Crystal & Space group & Method & Remark & Result \\
\hline
CoCu & P6$_3$/mmc & EAM (force field) & - & conventional cell volume (Z = 2) 46.17 Å³; volume per atom 11.54 Å³ \\
NbO$_4$V & Pmn2$_1$ & r2SCAN & - & conventional cell volume (Z = 2) 145.8 Å³ \\
AcBr$_2$I & P2$_1$/m & rev-vdW-DF2 & - & conventional cell volume (8 atoms) 282.9 Å³ \\
Cu$_7$InP$_{16}$ & P1 & r2SCAN & - & conventional cell volume 417.1 Å³; number of formula units Z 1 \\
CdP$_3$SbSn$_2$Zn & P1 & r2SCAN & - & conventional cell volume 208.6 Å³; number of formula units Z 1 \\
Na$_2$S$_2$ & Cmce & r2SCAN & - & conventional cell volume (Z = 4) 360.5 Å³; volume per atom 22.53 Å³ \\
Fe3Cr3O8 & R-3m & r2SCAN+U & - & conventional cell volume (hexagonal axes, Z = 3) 444.4 Å³ \\
Sb$_4$ScY & Amm2 & PET-OMat-S (machine-learned potential) & - & conventional cell volume (12 atoms) 312.3 Å³ \\
CaGe$_6$Mn$_4$ & I$\bar{4}$2m & r2SCAN & doubtful & conventional cell volume 370.0 Å³; number of formula units Z 2 \\
OPb & Fm$\bar{3}$m & PET-OMAD-S (machine-learned potential) & - & conventional cell volume 139.3 Å³; number of atoms in the cell 8 \\
cubic double perovskite CrO$_6$ReSr$_2$ & - & PBEsol & doubtful & conventional cell volume (40 atoms) 468.4 Å³ \\
NbNi$_4$ & I4/m & r2SCAN & - & conventional cell volume 117.5 Å³; number of formula units Z 2; volume per atom 11.75 Å³ \\
Ca$_3$O$_4$Sr & Cmmm & HSE06 & - & conventional cell volume 236.0 Å³; number of atoms in the cell 16 \\
C$_2$HfTa & I4$_1$/amd & r2SCAN & - & conventional cell volume (16 atoms) 187.4 Å³ \\
Ba$_2$NiO$_6$Se & R$\bar{3}$m & r2SCAN+U & - & conventional cell volume (hexagonal axes, 60 atoms) 787.8 Å³ \\
CsIO$_3$ & R3m & PBEsol & - & conventional cell volume (hexagonal axes) 295.1 Å³; number of formula units Z 3 \\
Pb$_4$SnTe$_5$ & R$\bar{3}$m & r2SCAN+rVV10 & - & conventional cell volume (hexagonal axes) 1010 Å³; number of atoms in the cell 30 \\
C49 Ge$_2$Hf & - & PBEsol & - & conventional cell volume 208.5 Å³; number of formula units Z 4 \\
MoNb$_2$Ti$_3$ & P2$_1$/m & r2SCAN & - & conventional cell volume 204.0 Å³; number of formula units Z 2 \\
Ge$_2$LiSr & Pnma & r2SCAN & - & conventional cell volume (Z = 4) 368.5 Å³ \\
AlCr$_4$ & I4/m & PET-OMat-S (machine-learned potential) & - & conventional cell volume (10 atoms) 120.2 Å³ \\
PbPt$_7$ & I4/mmm & r2SCAN & - & conventional cell volume 259.0 Å³; number of formula units Z 2; volume per atom 16.19 Å³ \\
C$_2$HfTaW$_3$ & I4mm & r2SCAN & - & conventional cell volume (Z = 2) 192.6 Å³ \\
PV$_4$ & Pm$\bar{3}$m & PET-MAD-S 1.6 (machine-learned potential) & - & conventional cell volume 78.51 Å³; number of atoms in the cell 5 \\